r²SCAN predicts that Ni 2p in half-Heusler ThNiSn (reference: NiAl, in space group 221) has a binding energy from the valence band top of 852.39 eV, a binding energy shift of -0.41 eV, an initial state part of the shift of -0.51 eV and a screening part of the shift of 0.11 eV.